First-principles data

Formula & Space group & Functional & DOS within ~0.2 eV of E$_F$ [states/eV per atom] & Direction-averaged ω$_p$ [eV] & in-plane Drude plasma frequency [eV] & Mean ρ$_0$ × λ over crystal directions [10⁻¹⁶ Ω m²] & ab-plane ρ × λ [10⁻¹⁶ Ω m²] \\
\hline
LaCu$_2$Zn$_2$B & P4/mmm, tetragonal & r2SCAN & 0.552 & 4.086 & 4.587 & 13.64 & 11.27 \\